CdN3 (P21/c, no. 14) | HSE06+D3 | calculated band gap: 2.32 eV
Cu2HgGa2S5 (Cm, no. 8), cell parameters taken from Cu2HgIn2S5 | DFT-HSE06 | calculated band gap: 0.89 eV
Cu3TcBr2F6 (C2/m, no. 12) | DFT-r2SCAN | calculated band gap: 0.00 eV
Mg4IrCu (I422), at 7.5 GPa | DFT-HSE06 | calculated band gap: 0.00 eV
TaNb2Cr2Mo (Cmmm, no. 65) | HSE12 | calculated band gap: 0.00 eV
C6H8Na2O11S2 (P-1) | r2SCAN+rVV10 | calculated band gap: 3.50 eV
SbNO2F6 (Cmmm, no. 65), P = 4 GPa | DFT (LDA) | calculated band gap: 3.70 eV
HoYGeI2 (P3m1, no. 156) | DFT-HSE06 (remark: 4f levels left out) | calculated band gap: 0.49 eV